DFT results

Task: estimate the r²SCAN result for MnZnSn₄ (space group I4/mcm, no. 140).
Answer: cell volume per atom 22.3 A^3/atom

Task: estimate the r²SCAN result for BaTiP2 (space group R-3m).
Answer: cell volume per atom 22.8 A^3/atom

Task: estimate the LDA result for Ga₆P₂BiSb₃ (space group P3m1, no. 156).
Answer: cell volume per atom 25.4 A^3/atom

Q: What does r²SCAN give for HoErLuYO₆ (space group Ibca, no. 73)?
A: The cell volume per atom is 14.4 A^3/atom.

Task: estimate the PBEsol result for Ag₅SbSe₄ (space group C2/m, no. 12).
Answer: cell volume per atom 21.3 A^3/atom

Q: What does PET-OMat-S (machine-learned potential) give for V₅W₃Pd₄ (space group I4mm, no. 107) (I4mm chemical order, 50% hetero-pairs)?
A: The cell volume per atom is 14.8 A^3/atom.

Task: estimate the r²SCAN result for Co₂FeSe₄ (space group C2/m, no. 12).
Answer: cell volume per atom 17.4 A^3/atom

Q: What does r²SCAN give for barium hexagallate (space group P6₃mc, no. 186)?
A: The cell volume per atom is 10.5 A^3/atom.